| Crystal | Symmetry | Functional | Result |
|---|---|---|---|
| orthorhombic AuKNaP | Ama2 | MACE-MPA-0 (machine-learned potential) | conventional cell volume (Z = 4) 413.4 Å³ |
| trigonal ZnHgSSe | P3m1 | Stillinger-Weber (force field) | unit cell volume 95.07 Å³; number of formula units Z 1 |